Calculated properties

With r2SCAN+SOC, we obtain for Ru3Y2Ge in R-3m a spin magnetisation of 0.23 T.